NaNi12B6 (R-3m)
functional: r2SCAN meta-GGA
ΔEf: -0.26 eV atom⁻¹

Ag3Al (Fm-3m)
functional: MACE-MPA-0 (machine-learned potential)
ΔEf: -0.04 eV atom⁻¹

KAuTe (potassium gold telluride) (P6₃/mmc)
functional: DFT (PBE)
ΔEf: -0.68 eV atom⁻¹

NaAuTe (P63/mmc)
functional: DFT (PBEsol)
ΔEf: -0.49 eV atom⁻¹

Cs2UO2Cl4 (C2/m)
functional: r2SCAN meta-GGA
ΔEf: -2.55 eV atom⁻¹

BeIF (P2₁/c)
functional: r2SCAN+rVV10
ΔEf: -2.05 eV atom⁻¹

Mn-Ru compound MnRu (Pm3̄m)
functional: r2SCAN meta-GGA
ΔEf: -0.12 eV atom⁻¹

Li₃AgTe₂ (lithium silver telluride) (I4̄2d)
functional: r2SCAN meta-GGA
ΔEf: -0.92 eV atom⁻¹